DFT results

compound  symmetry  system  functional  result
Y$_3$RhSn$_2$  Pnma  -  r²SCAN  nearest neighbours (Rh–Sn) 2.73 Å; nearest neighbours (Y–Rh) 2.88 Å
BaSbO$_2$I  Cmcm  -  r²SCAN  shear modulus 19 GPa; Young's modulus 48 GPa
Y$_2$ZnO$_4$  C2/m  n-type carriers  HSE06 + SOC  Seebeck coefficient at 600 K (doping 1e+18 per cm³) -507 μV/K; Seebeck coefficient at 600 K (doping 1e+19 per cm³) -311 μV/K; Seebeck coefficient at 600 K (doping 1e+20 per cm³) -134 μV/K
BaScTe3  C2/m  -  PBEsol  theoretical band gap 0.95 eV